1. AgGa<sub>x</sub>In<sub>1−x</sub>O<sub>2</sub> (x = 0.233) (R-3m), random alloy: r²SCAN formation enthalpy -1.27 eV atom⁻¹
2. orthorhombic RbBr·H<sub>2</sub>O (Pmma): r2SCAN+rVV10 shifted to the HSE06 gap static index of refraction (electronic only) 1.52, high-frequency dielectric constant 2.32, refractive index at 589 nm 1.54, birefringence Δn at long wavelengths 0.044, birefringence value (Δn) at λ = 589 nm 0.046, Abbe value 43
3. Cs3MnO4 (Imm2): r2SCAN+U per-atom electron population of the occupied Cs(5p) states 5.9, Cs 5p-band center vs. VBM (occupied states) -8.34 eV, per-atom electron population of the occupied Mn(3d) states 4.8, Mn 3d-band center vs. VBM (occupied states) -4.15 eV, per-atom electron population of the occupied O(2p) states 5.0, O 2p-band center vs. VBM (occupied states) -2.64 eV
4. tetragonal CuAsO<sub>4</sub> (I-4): r2SCAN shifted to the HSE06 gap static index of refraction (electronic only) 2.26, high-frequency dielectric constant 5.13, refractive index at 589 nm 2.61, birefringence Δn at long wavelengths 0.458, birefringence value (Δn) at λ = 589 nm 0.549, lowest photon energy with direct absorption coefficient α<sub>dir</sub> ≥ 1 μm⁻¹ 2.60 eV
5. trigonal barium niobium molybdenum oxide (Ba<sub>3</sub>Nb<sub>2</sub>MoO<sub>9</sub>) (P-3m1): r²SCAN mean-field ordering temperature 414 K, Curie–Weiss temperature 414 K, energy width of the spin-wave spectrum 159 meV
6. CuGa2AsS2 (I-4m2), +2% uniaxial strain along [100]: PBEsol frequency of the lowest Γ-point optical mode (negative values denote imaginary frequencies) 68.79 1/cm
7. orthorhombic thulium nickel silicide (TmNiSi<sub>2</sub>) (Cmcm), (110) surface, without spin polarization: r²SCAN electron work function 3.44 eV
8. rhombohedral titanium nickel rhodium antimonide (Ti<sub>2</sub>NiRhSb<sub>2</sub>) (R3m): r²SCAN density of states at the Fermi level with spin-orbit coupling 0.61 per eV per atom
9. tetragonal copper scandium oxide (Cu<sub>2</sub>ScO<sub>4</sub>) (I4<sub>1</sub>/a): r²SCAN a-axis CTE at room temperature 7.8 10⁻⁶/K, α<sub>b</sub> (300 K) 7.8 10⁻⁶/K, axial thermal expansivity α<sub>c</sub> at room temperature 7.9 10⁻⁶/K
10. monoclinic Ca<sub>2</sub>MgRh<sub>2</sub>In<sub>3</sub> intermetallic (Cm): r²SCAN closest Mg–Rh contact distance 2.73 Å, closest Rh–In contact distance 2.73 Å, closest Ca–Rh contact distance 2.93 Å
11. NdOCl(001) deposited on Si(100): r2SCAN+rVV10 interface separation energy 0.347 J/m², minimum atom–atom distance between film and substrate 3.56 Å, interface dipole 0.355 eV
12. hexagonal BaYZn<sub>3</sub>GaO<sub>7</sub> (P6<sub>3</sub>mc): r²SCAN closest Ga–O contact distance 1.84 Å, closest Zn–O contact distance 1.92 Å, closest Y–O contact distance 2.23 Å, closest Ba–O contact distance 2.82 Å
13. rhombohedral CoCu<sub>2</sub>Al intermetallic (R3m), (11-20) surface, 6.5 Å slab: r²SCAN (remark: doubtful: it includes the strain energy of another functional's geometry) surface energy 1.60 J/m²
14. tetragonal bismuth monotelluride (P4/mmm): GFN1-xTB (tight binding) ΔE relative to the B1 phase -37.18 meV per atom
15. tetragonal barium hafnium oxide (Ba<sub>4</sub>Hf<sub>3</sub>O<sub>10</sub>) (I4/mmm): PET-OMat-S (machine-learned potential) frequency of the lowest Γ-point optical mode (negative values denote imaginary frequencies) 51.49 1/cm
16. cubic FeCo<sub>7</sub> intermetallic (Fm-3m), substitutional Al on the Fe site (Al<sub>Fe</sub>), 1 out of 4: PBEsol+DMFT largest persistent d-electron local moment in the paramagnet 2.006 Bohr magnetons, largest instantaneous d-electron local moment 2.480 Bohr magnetons